DFT results

Calculations on CaPdCu4 in F-43m, no. 216 with r2SCAN yield a free-carrier plasma energy without interband screening of 4.98 eV, a ħω of the lowest plasmon of 9.08 eV, an interband absorption onset energy of 0.40 eV, a quasi-static Q_LSPR (−ε_1/ε_2) at 633 nm of 0.52, a solar absorptivity of the opaque material of 33 % and a light transmittance τ_v of a 10 nm layer of 30 %.
Calculations on Ta3Ru4Ga in P4/mmm with r2SCAN yield a free-carrier plasma energy without interband screening of 4.03 eV, a minimum unscreened ħω_p over polarizations of 3.97 eV, a ħω of the lowest plasmon of 16.46 eV, a solar absorptivity of the opaque material of 46 %, a light transmittance τ_v of a 10 nm layer of 17 % and a hyperbolic bandwidth of 0.00 eV.
Calculations on γ-Au5Zn8 in I-43m, no. 217 with r2SCAN yield a free-carrier plasma energy without interband screening of 5.53 eV, a ħω of the lowest plasmon of 13.25 eV, a quasi-static Q_LSPR (−ε_1/ε_2) at 633 nm of 0.45, a solar absorptivity of the opaque material of 30 %, a light transmittance τ_v of a 10 nm layer of 13 % and a mean imaginary dielectric constant ε₂ due to interband transitions at wavelengths of 800 to 2500 nm of 40.
Calculations on Pd6Ag2BP in R-3, no. 148 with r2SCAN yield a free-carrier plasma energy without interband screening of 3.23 eV, a minimum unscreened ħω_p over polarizations of 3.17 eV, a solar absorptivity of the opaque material of 45 %, a light transmittance τ_v of a 10 nm layer of 23 %, a hyperbolic bandwidth of 0.00 eV and a mean imaginary dielectric constant ε₂ due to interband transitions at wavelengths of 800 to 2500 nm of 31.
With r2SCAN, we obtain for BaPdGaAl in R3m, no. 160 a free-carrier plasma energy without interband screening of 4.59 eV, a minimum unscreened ħω_p over polarizations of 2.53 eV, a ħω of the lowest plasmon of 11.00 eV, a quasi-static Q_LSPR (−ε_1/ε_2) at 633 nm of 0.47 and a solar absorptivity of the opaque material of 45 %.
With r2SCAN, we obtain for Mg3Co3Si8 in F-43m, no. 216 a free-carrier plasma energy without interband screening of 2.14 eV, a ħω of the lowest plasmon of 18.80 eV, a solar absorptivity of the opaque material of 48 %, a light transmittance τ_v of a 10 nm layer of 21 % and a mean imaginary dielectric constant ε₂ due to interband transitions at wavelengths of 800 to 2500 nm of 22.
Calculations on Sc3IrGa5 in Amm2, no. 38 with r2SCAN yield a free-carrier plasma energy without interband screening of 2.60 eV, a minimum unscreened ħω_p over polarizations of 1.72 eV, a ħω of the lowest plasmon of 15.17 eV, a solar absorptivity of the opaque material of 46 %, a light transmittance τ_v of a 10 nm layer of 22 % and a hyperbolic bandwidth of 0.00 eV.
Calculations on Sc3NiRh2 in P4/mmm, no. 123 with r2SCAN yield a free-carrier plasma energy without interband screening of 4.85 eV, a minimum unscreened ħω_p over polarizations of 4.24 eV, a ħω of the lowest plasmon of 11.65 eV, a quasi-static Q_LSPR (−ε_1/ε_2) at 633 nm of 0.49, a solar absorptivity of the opaque material of 41 % and a light transmittance τ_v of a 10 nm layer of 49 %.
With r2SCAN, we obtain for BaMg4Ge2 in P42/mnm a free-carrier plasma energy without interband screening of 2.93 eV, a minimum unscreened ħω_p over polarizations of 2.59 eV, a ħω of the lowest plasmon of 11.81 eV, a solar absorptivity of the opaque material of 45 %, a light transmittance τ_v of a 10 nm layer of 19 % and a hyperbolic bandwidth of 0.00 eV.
With r2SCAN, we obtain for CaLaRh2 in Fm-3m, no. 225 a free-carrier plasma energy without interband screening of 4.94 eV, a ħω of the lowest plasmon of 11.04 eV, a quasi-static Q_LSPR (−ε_1/ε_2) at 633 nm of 0.19, a solar absorptivity of the opaque material of 41 %, a light transmittance τ_v of a 10 nm layer of 34 % and a mean imaginary dielectric constant ε₂ due to interband transitions at wavelengths of 800 to 2500 nm of 34.
Calculations on LiPtBe4 in F-43m, no. 216 with r2SCAN yield a free-carrier plasma energy without interband screening of 6.01 eV, a ħω of the lowest plasmon of 20.01 eV, a solar absorptivity of the opaque material of 44 %, a light transmittance τ_v of a 10 nm layer of 44 % and a mean imaginary dielectric constant ε₂ due to interband transitions at wavelengths of 800 to 2500 nm of 14.
With r2SCAN+U, we obtain for LaZn3Ti4O12 in Im-3, no. 204 a free-carrier plasma energy without interband screening of 1.54 eV, a ħω of the lowest plasmon of 0.96 eV, a photon-energy span of the clear window above the plasmon of 0.00 eV, a solar absorptivity of the opaque material of 83 %, a light transmittance τ_v of a 10 nm layer of 93 % and a mean imaginary dielectric constant ε₂ due to interband transitions at wavelengths of 800 to 2500 nm of 2.4.
Calculations on Sc2TaWC4 in P2/m, no. 10 with r2SCAN yield a free-carrier plasma energy without interband screening of 4.91 eV, a minimum unscreened ħω_p over polarizations of 4.67 eV, a ħω of the lowest plasmon of 22.17 eV, a solar absorptivity of the opaque material of 52 %, a light transmittance τ_v of a 10 nm layer of 29 % and a hyperbolic bandwidth of 0.00 eV.
With r2SCAN, we obtain for BaIn2 in Imma, no. 74 a free-carrier plasma energy without interband screening of 2.19 eV, a minimum unscreened ħω_p over polarizations of 1.79 eV, a ħω of the lowest plasmon of 10.32 eV, a solar absorptivity of the opaque material of 42 %, a light transmittance τ_v of a 10 nm layer of 16 % and a hyperbolic bandwidth of 0.00 eV.
With r2SCAN, we obtain for Pt5AgSi in P4/mmm, no. 123 a free-carrier plasma energy without interband screening of 6.03 eV, a minimum unscreened ħω_p over polarizations of 5.88 eV, a quasi-static Q_LSPR (−ε_1/ε_2) at 633 nm of 0.42, a solar absorptivity of the opaque material of 31 %, a light transmittance τ_v of a 10 nm layer of 22 % and a mean imaginary dielectric constant ε₂ due to interband transitions at wavelengths of 800 to 2500 nm of 39.
With r2SCAN, we obtain for Mg4In in I4/m a free-carrier plasma energy without interband screening of 7.39 eV, a minimum unscreened ħω_p over polarizations of 7.32 eV, a ħω of the lowest plasmon of 11.39 eV, a quasi-static Q_LSPR (−ε_1/ε_2) at 633 nm of 2.4, a solar absorptivity of the opaque material of 13 % and a light transmittance τ_v of a 10 nm layer of 19 %.
Calculations on La8Ir3Au3N in R-3m, no. 166 with r2SCAN yield a free-carrier plasma energy without interband screening of 2.49 eV, a minimum unscreened ħω_p over polarizations of 2.24 eV, a ħω of the lowest plasmon of 11.37 eV, a quasi-static Q_LSPR (−ε_1/ε_2) at 633 nm of 0.29, a solar absorptivity of the opaque material of 47 % and a light transmittance τ_v of a 10 nm layer of 50 %.
With r2SCAN, we obtain for CoPd3 in I4/mmm, no. 139 a free-carrier plasma energy without interband screening of 5.56 eV, a minimum unscreened ħω_p over polarizations of 4.78 eV, a ħω of the lowest plasmon of 7.70 eV, a quasi-static Q_LSPR (−ε_1/ε_2) at 633 nm of 0.57, a solar absorptivity of the opaque material of 29 % and a light transmittance τ_v of a 10 nm layer of 19 %.
With r2SCAN, we obtain for Zr2Zn in I4/mmm a free-carrier plasma energy without interband screening of 4.08 eV, a minimum unscreened ħω_p over polarizations of 3.44 eV, a ħω of the lowest plasmon of 15.49 eV, a solar absorptivity of the opaque material of 43 %, a light transmittance τ_v of a 10 nm layer of 20 % and a hyperbolic bandwidth of 0.00 eV.
Calculations on LaYRh2In4 in Amm2, no. 38 with r2SCAN yield a free-carrier plasma energy without interband screening of 3.67 eV, a minimum unscreened ħω_p over polarizations of 3.48 eV, a ħω of the lowest plasmon of 12.49 eV, a solar absorptivity of the opaque material of 45 %, a light transmittance τ_v of a 10 nm layer of 25 % and a hyperbolic bandwidth of 0.00 eV.
Calculations on Ca5In6 in Immm, no. 71 with r2SCAN yield a free-carrier plasma energy without interband screening of 4.77 eV, a minimum unscreened ħω_p over polarizations of 2.81 eV, a ħω of the lowest plasmon of 11.02 eV, a quasi-static Q_LSPR (−ε_1/ε_2) at 633 nm of 0.80, a solar absorptivity of the opaque material of 33 % and a light transmittance τ_v of a 10 nm layer of 36 %.
With r2SCAN+rVV10, we obtain for Y4SnAsSe2 in P2/m, no. 10 a free-carrier plasma energy without interband screening of 3.65 eV, a ħω of the lowest plasmon of 15.74 eV, a solar absorptivity of the opaque material of 63 %, a light transmittance τ_v of a 10 nm layer of 46 %, a hyperbolic bandwidth of 0.00 eV and a mean imaginary dielectric constant ε₂ due to interband transitions at wavelengths of 800 to 2500 nm of 5.6.
With r2SCAN, we obtain for SrNi2Cu3 in Cmcm, no. 63 a free-carrier plasma energy without interband screening of 3.16 eV, a minimum unscreened ħω_p over polarizations of 2.33 eV, a ħω of the lowest plasmon of 7.91 eV, a quasi-static Q_LSPR (−ε_1/ε_2) at 633 nm of 0.19, a solar absorptivity of the opaque material of 41 % and a light transmittance τ_v of a 10 nm layer of 28 %.
Calculations on La2Mg3Cu2Al in Cm with r2SCAN yield a free-carrier plasma energy without interband screening of 3.08 eV, a minimum unscreened ħω_p over polarizations of 2.73 eV, a ħω of the lowest plasmon of 11.92 eV, a quasi-static Q_LSPR (−ε_1/ε_2) at 633 nm of 0.32, a solar absorptivity of the opaque material of 36 % and a light transmittance τ_v of a 10 nm layer of 19 %.
Calculations on Ca4Ir in I4_1/amd, no. 141 with r2SCAN yield a free-carrier plasma energy without interband screening of 2.78 eV, a minimum unscreened ħω_p over polarizations of 2.56 eV, a ħω of the lowest plasmon of 4.20 eV, a photon-energy span of the clear window above the plasmon of 0.00 eV, a quasi-static Q_LSPR (−ε_1/ε_2) at 633 nm of 0.74 and a solar absorptivity of the opaque material of 40 %.
Calculations on Sr2Pt4AgIn3 in P-4m2, no. 115 with r2SCAN yield a free-carrier plasma energy without interband screening of 4.08 eV, a ħω of the lowest plasmon of 11.04 eV, a quasi-static Q_LSPR (−ε_1/ε_2) at 633 nm of 0.45, a solar absorptivity of the opaque material of 36 %, a light transmittance τ_v of a 10 nm layer of 34 % and a hyperbolic bandwidth of 0.00 eV.
With r2SCAN, we obtain for NiRhCu6 in Amm2 a free-carrier plasma energy without interband screening of 4.07 eV, a minimum unscreened ħω_p over polarizations of 3.21 eV, a quasi-static Q_LSPR (−ε_1/ε_2) at 633 nm of 0.59, a solar absorptivity of the opaque material of 32 %, a light transmittance τ_v of a 10 nm layer of 22 % and a hyperbolic bandwidth of 0.00 eV.
With r2SCAN, we obtain for Ti2GeN in P6_3/mmc, no. 194 a free-carrier plasma energy without interband screening of 5.21 eV, a minimum unscreened ħω_p over polarizations of 3.54 eV, a ħω of the lowest plasmon of 16.22 eV, a solar absorptivity of the opaque material of 40 %, a light transmittance τ_v of a 10 nm layer of 23 % and a hyperbolic bandwidth of 0.00 eV.
With r2SCAN, we obtain for SrPdAgSb2 in P4/nmm, no. 129 a free-carrier plasma energy without interband screening of 3.67 eV, a minimum unscreened ħω_p over polarizations of 2.59 eV, a ħω of the lowest plasmon of 12.74 eV, a quasi-static Q_LSPR (−ε_1/ε_2) at 633 nm of 0.29, a solar absorptivity of the opaque material of 47 % and a light transmittance τ_v of a 10 nm layer of 57 %.
With r2SCAN, we obtain for MgSn4 in I4/mmm, no. 139 a free-carrier plasma energy without interband screening of 5.56 eV, a minimum unscreened ħω_p over polarizations of 3.13 eV, a ħω of the lowest plasmon of 12.77 eV, a solar absorptivity of the opaque material of 38 %, a light transmittance τ_v of a 10 nm layer of 17 % and a hyperbolic bandwidth of 0.10 eV.
With r2SCAN, we obtain for ScCu2AgGa2 in P-3m1, no. 164 a free-carrier plasma energy without interband screening of 5.50 eV, a minimum unscreened ħω_p over polarizations of 5.30 eV, a ħω of the lowest plasmon of 13.59 eV, a quasi-static Q_LSPR (−ε_1/ε_2) at 633 nm of 0.85, a solar absorptivity of the opaque material of 33 % and a light transmittance τ_v of a 10 nm layer of 39 %.
Calculations on V2MoB4 in Immm with r2SCAN yield a free-carrier plasma energy without interband screening of 5.20 eV, a minimum unscreened ħω_p over polarizations of 4.74 eV, a ħω of the lowest plasmon of 23.94 eV, a quasi-static Q_LSPR (−ε_1/ε_2) at 633 nm of 0.08, a solar absorptivity of the opaque material of 39 % and a light transmittance τ_v of a 10 nm layer of 23 %.